First-principles data

SrRhAg (space group Imma); r²SCAN; shear modulus of elasticity 31.6 GPa; Young's modulus E 84.2 GPa; Poisson ratio (ν) 0.33; mass density 7.93 g/cm^3; bulk modulus of elasticity 84.1 GPa; universal anisotropy index A^U 0.47
MgPt(BO3)2 (space group R-3); r²SCAN; shear modulus of elasticity 91.6 GPa; Young's modulus E 232 GPa; Poisson ratio (ν) 0.27; mass density 6.07 g/cm^3; bulk modulus of elasticity 157 GPa; universal anisotropy index A^U 1.0
C18H20MnN4O8 (space group P-1); r²SCAN+rVV10; shear modulus of elasticity 7.6 GPa; Young's modulus E 20.3 GPa; Poisson ratio (ν) 0.34; mass density 1.70 g/cm^3; bulk modulus of elasticity 15.6 GPa; universal anisotropy index A^U 12
MgHf2 (space group I4/mmm); r²SCAN; shear modulus of elasticity 46 GPa; Young's modulus E 114 GPa
Ba2CaPd9 (space group R-3m); r²SCAN; shear modulus of elasticity 31.2 GPa; Young's modulus E 84.6 GPa; Poisson ratio (ν) 0.36; mass density 8.92 g/cm^3; bulk modulus of elasticity 97.7 GPa; universal anisotropy index A^U 0.23
Ba3Fe2Ge4O14 (space group C2); r²SCAN+U; shear modulus of elasticity 36 GPa; Young's modulus E 94 GPa
BeSiAsP (space group I212121); r²SCAN; shear modulus of elasticity 69.8 GPa; Young's modulus E 167 GPa; Poisson ratio (ν) 0.20; mass density 3.34 g/cm^3; bulk modulus of elasticity 91.4 GPa; universal anisotropy index A^U 0.28
Mn2FeGa (space group Imm2); r²SCAN; shear modulus of elasticity 70 GPa
Fe8SnSe18 (space group P21/c); r²SCAN+rVV10; shear modulus of elasticity 85 GPa; Young's modulus E 204 GPa
C28H38Cl2Cu2N2P2PtS2 (space group P-1); r²SCAN+rVV10; shear modulus of elasticity 5.1 GPa; Young's modulus E 13.2 GPa; Poisson ratio (ν) 0.30; mass density 1.87 g/cm^3; bulk modulus of elasticity 10.4 GPa; universal anisotropy index A^U 2.3
TbNiZn (space group P-62m); r²SCAN; shear modulus of elasticity 32.6 GPa; Young's modulus E 87.7 GPa; Poisson ratio (ν) 0.35; mass density 8.93 g/cm^3; bulk modulus of elasticity 94.9 GPa; universal anisotropy index A^U 0.26
YRu3B2 (space group P6/mmm); PBEsol; shear modulus of elasticity 116 GPa; Young's modulus E 300 GPa
MnPd4Al5 (space group P4/mmm); r²SCAN; shear modulus of elasticity 54.8 GPa; Young's modulus E 146 GPa; Poisson ratio (ν) 0.34; mass density 7.20 g/cm^3; bulk modulus of elasticity 148 GPa; universal anisotropy index A^U 3.0
Ni8In2As (space group P4/mmm); r²SCAN; shear modulus of elasticity 63.5 GPa; Young's modulus E 170 GPa; Poisson ratio (ν) 0.34; mass density 9.18 g/cm^3; bulk modulus of elasticity 174 GPa; universal anisotropy index A^U 0.94
Cu2ZnGa (space group Fm-3m); r²SCAN; shear modulus of elasticity 40 GPa; Young's modulus E 109 GPa
Y6ZnTe3S2 (space group C2/m); r²SCAN+rVV10; shear modulus of elasticity 42.9 GPa; Young's modulus E 107 GPa; Poisson ratio (ν) 0.25; mass density 5.65 g/cm^3; bulk modulus of elasticity 71.2 GPa; universal anisotropy index A^U 1.1